Simulation summary

- Im-3m Na(110) on P63/mmc Ti2GaN(10-10), fit 3: r2SCAN+rVV10 work of separation 0.761 J/m², shortest distance across 2.69 Å, contact potential -1.02 eV
- KMnCl3 in P4/mbm: evGW0@r2SCAN (remark: not the ground state) theoretical band gap 4.9 eV
- As1 Co1 Hf1 Zr1 in No. 11: r²SCAN quadrupole coupling size (Zr) 11.1 MHz, highest NQR line (Zr) 3.12 MHz, field gradient Vzz (Co) 2.62 ×10²¹ V/m², field gradient's asymmetry (Co) 0.95, quadrupole coupling size (Co) 26.6 MHz, highest NQR line (Co) 5.15 MHz
- Al1 Pd2 Zr1 in No. 166: r²SCAN volume 17 Å³ per atom
- C16H18NO3P in No. 2: r2SCAN+rVV10 electron density of states mass 6.6 m_e, effective density of conduction states at 300 K 4.2e+20 per cm³, distance to the next conduction band 0.04 eV, hole mass 19 m_e, hole density of states mass 13 m_e, effective density of valence states at 300 K 1.1e+21 per cm³
- Ga1 O6 Pt1 Ta1 in No. 102, at T = 600 K: r²SCAN frequency below which heat is carried (50%) 67 cm-1, frequency below which heat is carried (90%) 183 cm-1
- Hf5 Pd1 Ru4 in No. 123: r²SCAN interband ε2 (3 eV) 14, interband ε2 (5 eV) 13
- F6 Ge2 Mn1 in No. 14: r2SCAN+U distance to the next valence band of its spin 0.21 eV
- O7 Sr1 V3 in No. 62, at T = 600 K: r2SCAN+U cubic forces at classical thermal displacements percent of harmonic 23, four phonon percent of heat carrying phonons scattering 19, tunnelling percent of conductivity 30
- Ba1 O6 Sr1 Zn4 in No. 12: MACE-MPA-0+D3(BJ) (machine-learned potential) shear modulus (Hill average) 57.60 GPa, Young's modulus (Hill average) 149.3 GPa, highest zone-centre vibration of the computed cell 525.4 cm⁻¹, energy of mixing from SrZn2O3 and BaZn2O3 in the Immm structure 9.555 meV/atom, Poisson's ratio (Hill average) 0.296, longitudinal speed of sound in a polycrystal 5.684 km/s
- α-titanium silicocarbide (10-12): r²SCAN surface energy 2.4 J/m²
- Al5 As1 In1 Sb5 in No. 156: r²SCAN theoretical band gap 0.9 eV